With r2SCAN+U+rVV10, we obtain for monoclinic MnAlBr6 in C2/m, #12 a m_h* along a of 5.4 m_e, an effective hole mass along the ab-plane normal of 8.0 m_e and a hole eff. mass (b direction) of 17 m_e.
Calculations on Rb2BO2(OH) in Pnma with DFT-r2SCAN yield a m_h* along a of 2.1 m_e.